First-principles data

| formula | space group | functional | result |
|---|---|---|---|
| Cd2HgZn2SeS4 | Cm | DFT-PBE | conventional cell volume 488.6 Å³; number of atoms in the cell 20 |
| Cu3Au-type TiZn₃ | - | DFT-PBEsol | conventional cell volume (Z = 1) 57.50 Å³ |
| TiAuIn₂ | P4/mmm | PET-MAD-S 1.6 (machine-learned potential) | conventional cell volume (4 atoms) 76.63 Å³ |
| Pb2PdF6 | Cmce | r2SCAN+rVV10 | conventional cell volume (Z = 4) 575.6 Å³ |
| PtCdSi | Pnma | DFT-r2SCAN | conventional cell volume (Z = 4) 203.6 Å³ |
| B2 CuTi | Pm3̄m | PET-OMat-S (machine-learned potential) | conventional cell volume 29.10 Å³; number of formula units Z 1 |
| BaCuMnTe₃ | P2₁/m | DFT-PBEsol | conventional cell volume 331.1 Å³; number of formula units Z 2 |
| NbTa₃ | P4/mmm | SevenNet-0 (machine-learned potential) | conventional cell volume 73.24 Å³; number of formula units Z 1 |